{"compound": "Fm-3m CsH(100) on Ia-3 La2O3(110)", "method": "r²SCAN+rVV10 with HSE06 band edges", "ΔE_v (film relative to the substrate) [eV]": 0.792, "ΔE_c (film relative to the substrate) [eV]": -0.896}
{"compound": "Cs₂LiTmBr₆", "space_group": "Fm3̄m", "method": "r²SCAN+rVV10 shifted to the HSE06 gap", "remark": "4f levels left out", "long-wavelength refractive index": 1.81, "electronic part of the relative permittivity (ε_el)": 3.27, "optical constant n at 589 nm": 1.84, "Abbe coefficient": 34, "direct absorption edge (α = 1 μm⁻¹) [eV]": 5.70, "calculated optical absorption onset relative to E_g [eV]": 0.19}
{"compound": "Sr₇Sn(BO₃)₆", "space_group": "R3̄", "method": "r²SCAN", "bulk elastic modulus [GPa]": 69}
{"compound": "delafossite AgInO₂", "method": "r²SCAN", "axial thermal expansivity (1/a)(da/dT) at 300 K [10⁻⁶/K]": 8.0, "b-axis CTE at 300 K [10⁻⁶/K]": 8.0, "c-axis CTE at 300 K [10⁻⁶/K]": 2.9}
{"compound": "pyrite-type PdN2", "space_group": "Pa-3", "method": "r²SCAN", "average volume per atom [Å³/atom]": 10.6}
{"compound": "C₁₈H₁₇IO₃", "space_group": "P2₁", "method": "r²SCAN + SOC", "spin-splitting energy ΔE (VB) [meV]": 0.00, "magnitude of the conduction-band spin splitting [meV]": 0.00}
{"compound": "SrCuS₂O₆", "space_group": "P1̄", "method": "r²SCAN", "E_form [eV/atom]": -1.76}
{"compound": "Al₂VO₅", "space_group": "Cmcm", "method": "r²SCAN+U", "Al phonon band center [1/cm]": 411, "V phonon band center [1/cm]": 344, "O phonon band center [1/cm]": 492}
{"compound": "Na₂RaSn", "space_group": "Pmmn", "method": "r²SCAN", "electric field gradient V_zz at Na [×10²¹ V/m²]": 1.57, "electric field gradient asymmetry η at the sodium nucleus": 0.27, "magnitude of e²qQ/h at the Na site [MHz]": 3.95, "highest nuclear quadrupole resonance frequency of sodium [MHz]": 2.00, "electric field gradient V_zz at Ra [×10²¹ V/m²]": -9.83, "electric field gradient asymmetry η at the radium nucleus": 0.07}
{"compound": "La₂PtPdP₂", "space_group": "P6̄m2", "system": "neutral vacant phosphorus site (next to 3 Pt), periodic cell with 24 atoms", "method": "r²SCAN", "mean radial shift ⟨Δr⟩ of the defect's first neighbours (negative if inward) [Å]": 0.192, "greatest distance moved by any host atom [Å]": 0.192}
{"compound": "CaY₂HfO₆", "space_group": "R3", "method": "r²SCAN", "electric field gradient V_zz at Ca [×10²¹ V/m²]": 2.18, "electric field gradient asymmetry η at the calcium nucleus": 0.00, "magnitude of e²qQ/h at the Ca site [MHz]": 2.15, "highest nuclear quadrupole resonance frequency of calcium [MHz]": 0.460, "electric field gradient V_zz at Hf [×10²¹ V/m²]": 7.81, "electric field gradient asymmetry η at the hafnium nucleus": 0.00}
{"compound": "a-Si-Al-Na-O (cation ratio Si:Al:Na = 77:15:8)", "method": "r²SCAN+rVV10", "remark": "a learned potential made the glass; the cells have voids", "mean Z*_Al [e]": 2.64, "mean Z*_Na [e]": 1.11, "mean Z*_O [e]": -1.61, "mean Z*_Si [e]": 3.13}